First-principles data

* BaSrSn3 [Cmcm]: DFT-r2SCAN interband ε2 (3 eV) 11, interband ε2 (5 eV) 5.9
* LaTiSi3 [P6_3/mmc]: DFT-r2SCAN interband ε2 (3 eV) 18, interband ε2 (5 eV) 11
* Ti3Ni2IrAl3 [P-62m]: DFT-r2SCAN interband ε2 (0.5 eV) 33, interband ε2 (0.75 eV) 28, interband ε2 (1 eV) 33, interband ε2 (1.25 eV) 27, interband ε2 (1.5 eV) 29, interband ε2 (2 eV) 27
* Mg5PdAg6 [Immm]: DFT-r2SCAN interband ε2 (3 eV) 5.5, interband ε2 (5 eV) 3.0